Calculated properties

With r2SCAN meta-GGA, we obtain for Dy2EuS4 (space group Pnma) a heat capacity at 50 K and constant volume of 53.9 J/(mol K), a heat capacity at 100 K and constant volume of 107.8 J/(mol K), a heat capacity at 200 K and constant volume of 150.5 J/(mol K), a heat capacity at 298 K and constant volume of 163.1 J/(mol K), a heat capacity at 600 K and constant volume of 171.5 J/(mol K) and a heat capacity at 1000 K and constant volume of 173.6 J/(mol K).

With PBEsol+DMFT, we obtain for TiNaS2 (space group P-3m1) a Sommerfeld constant of 9.060 mJ/(mol K²).

With PBEsol+DMFT, we obtain for VNbMo2Se8 (space group Pmm2) a Sommerfeld constant of 22.54 mJ/(mol K²).

Calculations on Ni5Al (space group Cmmm) with PBEsol+DMFT yield a Sommerfeld constant of 43.452 mJ/(mol K²).

With PBEsol+DMFT, we obtain for MnTaGe (space group P-62m) a Sommerfeld constant of 18.378 mJ/(mol K²).

Calculations on BaIrGeBi (space group P4/nmm) with r2SCAN+rVV10 yield a convex hull distance ΔE_hull of 92 meV per atom, an atomisation energy per atom of 4.75 eV/atom, a D(EF) of 0.30 per eV per atom, an unenhanced Sommerfeld coefficient γ of 2.84 mJ/(mol K²), a crystal density of 9.27 g/cm^3 and a SOC-corrected formation energy of -0.631 eV/atom.

Calculations on InZn2 (space group P63/mmc) with r2SCAN meta-GGA yield a convex hull distance ΔE_hull of 76 meV per atom, an atomisation energy per atom of 1.71 eV/atom, a D(EF) of 0.32 per eV per atom, an unenhanced Sommerfeld coefficient γ of 2.25 mJ/(mol K²) and a crystal density of 7.37 g/cm^3.

With r2SCAN+rVV10, we obtain for La3CTe2 (space group C2/c) a convex hull distance ΔE_hull of 90 meV per atom, an atomisation energy per atom of 5.49 eV/atom, a D(EF) of 0.43 per eV per atom, an unenhanced Sommerfeld coefficient γ of 6.12 mJ/(mol K²), a crystal density of 6.38 g/cm^3 and a SOC-corrected formation energy of -1.251 eV/atom.